Computed values

With DFT-r2SCAN, we obtain for a neutral Pt vacancy (8-fold site) in BaPt4Al6 in P-6m2 (33-atom cell) a mean outward shift of the defect site's first shell of neighbours of 0.114 Å and a largest shift of a host atom of 0.308 Å.
With DFT-r2SCAN, we obtain for a neutral Ga vacancy (5-fold site) in YSc5Ga2N8 in Cm (48-atom cell) a mean outward shift of the defect site's first shell of neighbours of 0.180 Å and a largest shift of a host atom of 0.425 Å.
With DFT-r2SCAN, we obtain for a neutral Ni vacancy (next to 4 Al and 8 Ni) in ZrNi6Al in P4/mmm (32-atom cell) a mean outward shift of the defect site's first shell of neighbours of -0.017 Å and a largest shift of a host atom of 0.027 Å.
With DFT-r2SCAN, we obtain for a neutral Sb vacancy in Ti5Ge2Sb in I4/mcm (32-atom cell) a mean outward shift of the defect site's first shell of neighbours of -0.031 Å and a largest shift of a host atom of 0.069 Å.